DFT results

| Formula | Symmetry | Theory | Result |
|---|---|---|---|
| tantalum gallium carbide Ta2GaC | R3m | LAK | unit cell volume (hexagonal axes) 174.7 Å³; number of formula units Z 3 |
| intermetallic IrRhPt10 | I4/mmm | DFT (r2SCAN) | unit cell volume 361.6 Å³; number of atoms in the cell 24 |
| ZnCrP2O7 | P-1 | hybrid DFT (HSE06) | unit cell volume (22 atoms) 247.5 Å³ |
| sphalerite (ZnS) | - | DFT (PBE) | unit cell volume (Z = 4) 160.7 Å³ |
| ordered BaSe0.5Te0.5 | R3m | r2SCAN0 | unit cell volume (hexagonal axes) 478.5 Å³; number of atoms in the cell 12 |
| titanium tantalum vanadium carbide Ti4TaV3C4 | R3m | r2SCAN+SOC | unit cell volume (hexagonal axes, 36 atoms) 445.5 Å³ |
| β1-NdMg3 | - | DFT (r2SCAN) | unit cell volume 404.2 Å³; number of formula units Z 4; volume per atom 25.26 Å³ |
| cesium gallium selenide CsGaSe2 | C2/c | optB88-vdW | unit cell volume (Z = 4) 542.3 Å³ |